{"compound": "TiVC", "space_group": "Cmmm, No. 65", "method": "r2SCAN-L", "calculated energy band gap [eV]": 0.00}
{"compound": "Gd(SeO4)Cl", "space_group": "C2/m, No. 12", "method": "DFT (r2SCAN)", "calculated energy band gap [eV]": 3.43}
{"compound": "BaHfRuO6", "space_group": "P312", "method": "hybrid DFT (HSE06)", "calculated energy band gap [eV]": 1.29}
{"compound": "CaCu2Sn2", "space_group": "C2/m, No. 12", "system": "on the lattice of SrCu2Sn2", "method": "hybrid DFT (HSE06)", "calculated energy band gap [eV]": 0.00}
{"compound": "AgInBi(110)", "space_group": "F-43m, No. 216", "system": "12.0 Å film", "method": "HSE03", "calculated energy band gap [eV]": 0.00}
{"compound": "NaIrSe2", "space_group": "R-3m, No. 166", "method": "WC", "calculated energy band gap [eV]": 0.63}
{"compound": "TlSbSi2S6", "space_group": "C2/c, No. 15", "method": "DD-RSH-CAM with spin-orbit coupling", "calculated energy band gap [eV]": 3.36}
{"compound": "ordered Ba0.5Sr0.5At2", "space_group": "P-3m1, No. 164", "system": "2 + 2 superlattice", "method": "rev-vdW-DF2", "calculated energy band gap [eV]": 2.74}
{"compound": "KTaH2Cl8", "space_group": "P-1, No. 2", "method": "hybrid DFT (HSE06)", "calculated energy band gap [eV]": 4.06}
{"compound": "osmium tetraoxide", "space_group": "C2/c, No. 15", "method": "MS2", "calculated energy band gap [eV]": 3.71}
{"compound": "PN2F5", "space_group": "P1, No. 1", "method": "HSE06+D3(BJ)", "calculated energy band gap [eV]": 10.36}
{"compound": "V4As2CN", "space_group": "P-3m1, No. 164", "method": "hybrid DFT (HSE06)", "calculated energy band gap [eV]": 0.00}
{"compound": "Rb2InLaI6", "space_group": "R3, No. 146", "system": "at 1 GPa", "method": "mBJ", "calculated energy band gap [eV]": 1.77}
{"compound": "Cs2SCl4Br2(100)", "space_group": "I4/mmm, No. 139", "system": "11.1 Å film", "method": "hybrid DFT (HSE06)", "calculated energy band gap [eV]": 2.93}
{"compound": "MgZn2S2Te", "space_group": "Imm2, No. 44", "method": "DD-r2SCANH", "calculated energy band gap [eV]": 2.54}
{"compound": "AcBiO2Te", "space_group": "I4mm", "method": "G0W0 with spin-orbit coupling", "calculated energy band gap [eV]": 1.01}